r2SCAN+U predicts that ThNp2F11 (Ibam) has an absolute value of the spin moment μ_S at the Np site (SOC included) of 2.87 Bohr magnetons and a total spin magnetization with SOC of 6.74 μB per formula unit.
DFT (r2SCAN) gives FeNiPdPt (#119) an absolute value of the spin moment μ_S at the Fe site (SOC included) of 3.40 Bohr magnetons, an absolute value of the spin moment μ_S at the Ni site (SOC included) of 0.87 Bohr magnetons, an absolute value of the spin moment μ_S at the Pd site (SOC included) of 0.36 Bohr magnetons, an absolute value of the spin moment μ_S at the Pt site (SOC included) of 0.43 Bohr magnetons and a total spin magnetization with SOC of 4.85 μB per formula unit.
DFT (r2SCAN) gives RbLi6NpO6 (#166) an absolute value of the spin moment μ_S at the Np site (SOC included) of 1.71 Bohr magnetons and a total spin magnetization with SOC of 1.88 μB per formula unit.
DFT (r2SCAN) predicts that Gd3OsO7 (#38) has an absolute value of the spin moment μ_S at the Gd site (SOC included) of 6.82 Bohr magnetons, an absolute value of the spin moment μ_S at the Os site (SOC included) of 1.25 Bohr magnetons and a total spin magnetization with SOC of 6.97 μB per formula unit.